Compound  Symmetry  System  Functional  Remark  Result
La-Zn-Ga-Al compound LaZnGa2Al  I-4m2, tetragonal  -  DFT (r2SCAN)  -  B0 79 GPa
BiSF  Pnma, orthorhombic  -  r2SCAN+rVV10  -  F_vib including zero-point energy at 50 K 32 meV per atom; F_vib including zero-point energy at 100 K 27 meV per atom; F_vib including zero-point energy at 200 K 7 meV per atom; F_vib including zero-point energy at 298 K -24 meV per atom; F_vib including zero-point energy at 600 K -161 meV per atom; F_vib including zero-point energy at 1000 K -403 meV per atom
alpha-magnesium pyrovanadate  P2_1/c, monoclinic  interstitial Mg, in the growth that favours it most  r2SCAN with HSE06 band edges  further charges may be stable  energy of formation for net charge +2 with the electron chemical potential at the VBM -4.05 eV; energy of formation for net charge +1 with the electron chemical potential at the VBM -1.35 eV; energy of formation for net charge 0 with the electron chemical potential at the VBM 2.13 eV
Ca3Al3NbSi2O14  P321  (10-10) surface  DFT (r2SCAN)  -  VBM depth below vacuum 6.7 eV
ordered Ba0.5Sr0.5InSn  P6_3/mmc, hexagonal  -  DFT (r2SCAN)  -  mean Bader atomic volume of barium 31.0 Å^3; mean Bader atomic volume of strontium 20.6 Å^3; mean Bader atomic volume of indium 31.7 Å^3; mean Bader atomic volume of tin 41.8 Å^3
MgPdCuGa  F-43m  -  DFT (r2SCAN)  -  nearest-neighbour Mg–Cu distance 2.66 angstrom; nearest-neighbour Mg–Pd distance 2.66 angstrom; nearest-neighbour Pd–Ga distance 2.66 angstrom
Tl2SrCrCl6 (thallium strontium chromium chloride)  P-1, triclinic  -  r2SCAN+U+rVV10  -  effective hole mass along the ab-plane normal 1.1 m_0; mh* at 3° from [1−10] 19 m_0; mh* at 3° from [110] 33 m_0
Sr4Mn3Ge3O15  P6_3/m, hexagonal  -  DFT (r2SCAN)  -  mean Mn spin magnetic moment including the spin polarization it induces 3.65 Bohr magnetons
Li2NiP4O12  Cc, monoclinic  -  r2SCAN+U  -  E above hull 21 meV per atom; mass density 2.65 g cm⁻³
AgHfSi2O7  C2, monoclinic  -  DFT (r2SCAN)  -  silicon electric field gradient (Vzz) 1.21 ×10²¹ V/m²; (Vxx − Vyy)/Vzz at the Si site 0.91
YVF7 (yttrium vanadium fluoride)  P2_1/c, monoclinic  -  r2SCAN+U  -  hole eff. mass (b direction) 4.1 m_0; mh* (∥ c) 9.8 m_0
ScMgB (scandium magnesium boride)  P-3m1, trigonal  -  DFT (r2SCAN)  -  volume 17 Å^3/atom
CaNi2O4 (calcium nickel oxide)  Cmcm, orthorhombic  -  r2SCAN+U  -  calculated bandgap energy 0.0 eV
MgCoSi (magnesium cobalt silicide)  P4/nmm, tetragonal  -  DFT (r2SCAN)  -  absorption cross section per particle volume (C_abs/V) for a small sphere immersed in water, 400 to 700 nm 20 μm²/μm³; absorption cross section per particle volume (C_abs/V) for a small sphere immersed in water, 700 to 1350 nm 7.0 μm²/μm³
kesterite AZTS  -  -  Boltzmann equation in the hybrid HSE06  -  relative weight of the Wigner coherence term in κ_lat at 300 K (BTE with the HSE06 hybrid functional) 6.77 %; κph anisotropy ratio (max/min, 300 K, HSE06-BTE) 1.10; κL along the lowest-κ direction at 300 K (HSE06, BTE) 1.38 W/mK; average fractional linewidth Γ/ω at T = 300 K from the HSE06 phonon BTE 3.36 %; Tr(κph)/3 at 300 K at the HSE06 level 1.47 W/mK
Li-Pt-Cd-Ga compound LiPt2CdGa2  P-3m1, trigonal  -  DFT (r2SCAN)  -  unscreened Drude plasma energy 7.47 eV; smallest principal Drude plasma energy ħω_p 6.70 eV; lowest bulk plasmon energy 13.36 eV; localized surface plasmon resonance quality factor −ε1/ε2 at 633 nm 1.3; solar absorptance αs (opaque) 24 %; fraction of daylight transmitted by a 10-nm-thick film 32 %